DFT results

Crystal  Symmetry  Theory  Result
Sc4CoPd2Zn  R-3m  PET-OMat-S (machine-learned potential)  conventional cell volume (hexagonal axes, Z = 3) 423.8 Å³
Hf3ZrCr2Mn6  R3m  SevenNet-0 (machine-learned potential)  volume of the unit cell (hexagonal axes, 36 atoms) 518.4 Å³
HfSeH₂  I4mm  r²SCAN  unit cell volume (8 atoms) 102.0 Å³
BaPbSn₂O₆  Pmm2  optB86b-vdW+U  cell volume V (Z = 1) 141.7 Å³
tetragonal SrC2  I4/mmm  LDA  unit-cell volume (6 atoms) 106.3 Å³
BaMgPb  P4/nmm  SCAN  volume of the unit cell (6 atoms) 204.3 Å³; volume per atom 34.05 Å³
CdZnO₂  Cmc2₁  PET-OMat-S (machine-learned potential)  conventional cell volume 217.3 Å³; number of formula units Z 4; volume per atom 13.58 Å³
In₃N₂P  P3m1  GGA-PBEsol  unit cell volume 220.2 Å³; number of atoms in the cell 12
RhCu₂Al₃  P3̄m1  GGA-PBEsol  volume of the conventional unit cell (Z = 1) 77.81 Å³; volume per atom 12.97 Å³
Lu₆Zr₂₁C₂₆  Fm3̄m  r²SCAN  unit cell volume (Z = 4) 2881 Å³; volume per atom 13.59 Å³
RbMn₂CuSb₂  P4/nmm  r²SCAN  unit cell volume (12 atoms) 308.3 Å³; volume per atom 25.69 Å³
rock-salt calcium sulfide  Fm3̄m  r2SCAN+rVV10  conventional cell volume 182.6 Å³; number of formula units Z 4